Simulation summary

DFT-r2SCAN predicts that Mn₂CoRu (P4/mmm) has an average volume per atom of 12.5 A^3/atom.